First-principles data

r2SCAN shifted to the HSE06 gap run on ordered Sr₂CuW₀.₈Mo₀.₂O₆ in I4/m, no. 87 finished: refractive index extrapolated to infinite wavelength = 2.14, optical permittivity ε_opt = 4.58, refractive index at a wavelength of 589 nm = 2.21, static electronic birefringence = 0.174, Δn at 589 nm = 0.223, Abbe number (ν_d) = 20